Computed values

[LDA] Ir5Pt (P4/mmm, no. 123): unit-cell volume = 83.52 Å³, number of formula units Z = 1, volume per atom = 13.92 Å³
[r²SCAN] Zr2TiBi (I4/mcm, no. 140): unit-cell volume = 710.7 Å³, number of formula units Z = 8
[MACE-MPA-0 (machine-learned potential)] WNi2Co (Ama2, no. 40): unit-cell volume (Z = 4) = 188.7 Å³
[r²SCAN] CeCuSb2 (P4/nmm, no. 129): unit-cell volume (Z = 2) = 194.2 Å³, volume per atom = 24.28 Å³
[r²SCAN] ZnB6N6 (P31m, no. 157): unit-cell volume (Z = 4) = 800.8 Å³, volume per atom = 15.40 Å³
[HSE06] Na2SnTeO6 (R-3): unit-cell volume (hexagonal axes) = 345.0 Å³, number of formula units Z = 3
[r²SCAN] Na2Tl4(CO3)3 (Cm): unit-cell volume (36 atoms) = 666.7 Å³
[PET-OMat-S (machine-learned potential)] ZrAgZn2 (Fm-3m, no. 225): unit-cell volume = 272.7 Å³, number of formula units Z = 4, volume per atom = 17.04 Å³
[r²SCAN] Ca7La2Os (P2_1/m, no. 11): unit-cell volume = 818.6 Å³, number of formula units Z = 2
[r²SCAN+rVV10] TiVO4(NO3) (P2_1/m, no. 11): unit-cell volume (20 atoms) = 256.0 Å³, volume per atom = 12.80 Å³
[SevenNet-l3i5 (machine-learned potential)] Ga2SiO5 (Cmcm): unit-cell volume (32 atoms) = 333.0 Å³, volume per atom = 10.41 Å³
[mBEEF] Zr3IrCoNiAl3 (P-62m, no. 189): unit-cell volume = 287.9 Å³, number of atoms in the cell = 18